First-principles data

[HSE06 with spin–orbit coupling] InP/Hg0.5Zn0.1875Mg0.3125S0.1875Se0.8125 on InP(110): valence band step from Hg0.5Zn0.1875Mg0.3125S0.1875Se0.8125 to InP = 0.370 eV, calculated energy gap of InP = 1.38 eV, calculated energy gap of Hg0.5Zn0.1875Mg0.3125S0.1875Se0.8125 = 1.26 eV